Computed values

At the DFT-PBEsol level, vanadium substituting for titanium in a sheet of TiBr2 (titanium dibromide) (8.33% V) shows an ionization energy of 4.17 eV. According to DFT (r2SCAN), the (101) face of Zn2SiO4 (zinc silicate) (I-42m) (top layer O, then Zn, from the bulk band edges) has a surface ionization energy of 7.45 eV. At the DFT (r2SCAN) level, an AgCuGa2Se4(101) slab (I-4) (top layer Se, then Ga, from the bulk band edges) shows a surface ionization energy of 5.37 eV. According to hybrid DFT (HSE06), a CoRuF6(01-12) slab (R-3) (top layer half a layer of F, then 2 F, CoRu, 2 F, 2 F and 2 F, from the bulk band edges) has a surface ionization energy of 8.67 eV. According to r2SCAN+U, the (100) surface of K2PbNi(NO2)6 (Fm-3) (ending in 2 O over half a plane of K and N, from the bulk band edges) has a surface ionization energy of 5.69 eV. According to mTASK, the (001) surface of AgAs2 (P21/c) (11.6 Å film) has a surface ionization energy of 4.67 eV. At the r2SCAN+rVV10 level, the (10-1) surface of Ba2SiSe4 (P21/m) shows a surface ionization energy of 4.33 eV. According to hybrid DFT (HSE06), a MnOF(100) slab (C2/m) (top layer F, then Mn2O2, from the bulk band edges) has a surface ionization energy of 8.44 eV. At the hybrid DFT (HSE06) level, the (100) surface of Ba2Gd2O5 (P4mm) (ending in Ba2O2 over Gd2O3, from the bulk band edges) shows a surface ionization energy of 4.40 eV. According to DFT (r2SCAN), the (10-11) surface of Ba9Y2Si6O24 (R-3) has a surface ionization energy of 4.43 eV. According to hybrid DFT (HSE06), a Mg2AsN3(010) slab (Cmc21) (top layer N, then Mg2As, from the bulk band edges) has a surface ionization energy of 5.85 eV. According to hybrid DFT (HSE06), a Sr3CaMn2O8(001) slab (P4mm) (top layer O, then Sr, MnO2 and Sr, from the bulk band edges) has a surface ionization energy of 4.53 eV. At the DFT (r2SCAN) level, the (001) face of NaNb3O8 (sodium triniobate) (Pmmn) shows a surface ionization energy of 6.95 eV. According to r2SCAN+rVV10, a C26H22Bi2Br6S4(-113) slab (P-1) (top layer Br (out of H4Br), then H, H2S, 4 H (out of H4Br) and 2 C, from the bulk band edges) has a surface ionization energy of 5.85 eV. At the hybrid DFT (HSE06) level, a Ba2YFe3O8(101) slab (P4/mmm) (top layer O, then YFeO, from the bulk band edges) shows a surface ionization energy of 5.01 eV. At the r2SCAN+rVV10 level, a zinc-blende cadmium selenide(100) slab (top layer half a layer of Cd, then Se, from the bulk band edges) shows a surface ionization energy of 5.67 eV. Experimentally, CdSe (P63mc) has a surface ionisation energy of 6.65 eV. At the r2SCAN+U level, a marinite lithium manganese sulfate(010) slab (top layer O (out of LiO2), then SO, LiO (out of LiO2) and O, from the bulk band edges) shows a surface ionization energy of 7.97 eV. At the hybrid DFT (HSE06) level, an InAl4N5(100) slab (I-4) (14.2 Å film) shows a surface ionization energy of 6.55 eV. At the hybrid DFT (HSE06) level, the (010) surface of K-phase YSiO2N (C2/c) (ending in 4 O over Y, half a plane of Y and 2 Si, from the bulk band edges) shows a surface ionization energy of 6.02 eV. According to rSCAN, a sheet of In3Ga3Se4Te2 (remark: doubtful) has an ionization energy of 5.78 eV. At the hybrid DFT (HSE06) level, the (110) surface of Ca2GeS4 (Pnma) (ending in S over S, from the bulk band edges) shows a surface ionization energy of 7.36 eV. According to DFT (r2SCAN), a Ca2SeS(21-34) slab (R-3m) (top layer Ca2SeS, then Ca2SeS, from the bulk band edges) has a surface ionization energy of 4.94 eV. At the hybrid DFT (HSE06) level, the (011) face of PbS (lead sulfide) (Pnma) (top layer S, then Pb, from the bulk band edges) shows a surface ionization energy of 5.10 eV. In experiments on PbS (Fm-3m), the surface ionisation energy is 5 eV (photoemission threshold). At the DFT (r2SCAN) level, a MgZn7O8(21-30) slab (P3m1) (top layer half a layer of Zn2O2, then half a layer of Zn2O2, half a layer of Zn2O2, MgO (out of MgZnO2) and Zn2O2, from the bulk band edges) shows a surface ionization energy of 6.25 eV.